We ran r2SCAN on tetragonal tantalum cobalt boride (Ta3CoB4) (I41/amd) and found that its unit cell volume (64 atoms) is 659.2 Å³ and its volume per atom is 10.30 Å³.

We ran HSE06 on rhombohedral barium bismuth aluminum oxide (BaBi2Al2O7) (R32) and found that its unit cell volume (hexagonal axes, 36 atoms) is 641.1 Å³.

When tetragonal Sr4CoCuAg2N2 (I4/mmm) is calculated with HISS, the unit cell volume is 439.0 Å³ and the number of formula units Z is 2.

We ran r²SCAN+rVV10 on orthorhombic potassium silver carbonate (Ibca) and found that its unit cell volume (Z = 8) is 666.7 Å³.

We ran r2SCAN on tetragonal barium aluminum silicide (Ba2Al7Si) (P4mm) and found that its unit cell volume is 231.0 Å³, its number of atoms in the cell is 10 and its volume per atom is 23.10 Å³.

We ran PET-OMat-S (machine-learned potential) on tetragonal Sc-Ir-In compound ScIr2In (P4/mmm) and found that its unit cell volume (Z = 1) is 67.47 Å³.

We ran r²SCAN+rVV10 on orthorhombic cesium protactinium telluride (Cs3PaTe4) (Cmmm) and found that its unit cell volume is 743.4 Å³ and its number of atoms in the cell is 16.

We ran r²SCAN+rVV10 on SiO2 (C2/m) and found that its unit cell volume (Z = 24) is 1300 Å³.

When GdScS3 (Pnma) is calculated with r²SCAN+rVV10, the unit cell volume is 426.0 Å³ and the number of formula units Z is 4.

When tetragonal cesium magnesium hydride (Cs2MgH4) (I4/mmm) is calculated with HSE06, the unit cell volume (Z = 2) is 276.6 Å³.

We ran PBEsol on tetragonal Ta-Li compound Ta3Li2 (I4/mmm) and found that its unit cell volume (10 atoms) is 171.6 Å³.

When tetragonal K2MoOF5 (I4mm) is calculated with PBEsol, the unit cell volume (Z = 2) is 300.3 Å³ and the volume per atom is 16.68 Å³.